DFT results

Within MACE-MPA-0 (machine-learned potential), AuAl (Pm3̄m) is found to have a cell volume V of 33.34 Å³ and a number of atoms in the cell of 2.
Within PBEsol, Pb₃Sn₂HgSe₆ (C2/m) is found to have a cell volume of 641.1 Å³, a number of formula units Z of 2 and a volume per atom of 26.71 Å³.
NaAuC₂ (C2/m) was studied in optB86b-vdW, where its unit cell volume (Z = 2) equals 143.2 Å³.
Within r2SCAN, Cd₃Hg₂STe₄ (R3m) is found to have a cell volume V (hexagonal axes) of 998.4 Å³ and a number of formula units Z of 3.
AuAg₃ (Fmmm) was studied in PET-MAD-S 1.6 (machine-learned potential), where its unit cell volume equals 281.1 Å³, its number of formula units Z equals 4 and its volume per atom equals 17.57 Å³.
CsBe₄As₃ (P4/mmm) was studied in PBEsol+D3, where its unit cell volume (Z = 1) equals 143.6 Å³.
Within r2SCAN, Ba₂PdAu₇ (P4̄m2) is found to have a unit cell volume (10 atoms) of 236.2 Å³.
Within HSE06, Li₂C₂O₄ (lithium oxalate) (P2₁/c) is found to have a volume of the unit cell of 152.3 Å³ and a number of atoms in the cell of 16.